| Formula | Symmetry | Theory | Result |
|---|---|---|---|
| TiTaAl | P6_3/mmc, hexagonal | DFT-PBEsol | unit cell volume 97.51 Å³; number of formula units Z 2 |
| Cs6Au3ClF2 | C2/m, monoclinic | r2SCAN+rVV10 | volume of the conventional unit cell 862.3 Å³; number of formula units Z 2; volume per atom 35.93 Å³ |
| Ta3Tc3BP2 | P-62m, hexagonal | DFT-r2SCAN | cell volume 122.4 Å³; number of formula units Z 1; volume per atom 13.60 Å³ |
| CaMg2N2 | P-3m1, trigonal | PET-OMat-S (machine-learned potential) | volume of the conventional unit cell (Z = 1) 67.11 Å³; volume per atom 13.42 Å³ |
| Mg2TlCd | F-43m, cubic | PET-MAD-S 1.6 (machine-learned potential) | volume of the conventional unit cell 376.2 Å³; number of atoms in the cell 16; volume per atom 23.51 Å³ |
| CsCl-type IrGa | - | DFT-PBEsol | cell volume (Z = 1) 27.57 Å³ |
| TiPS | Immm, orthorhombic | DFT-r2SCAN | unit-cell volume 185.4 Å³; number of atoms in the cell 12; volume per atom 15.45 Å³ |
| TaPd | P4/nmm, tetragonal | DFT-HSE06 | unit cell volume 65.41 Å³; number of formula units Z 2 |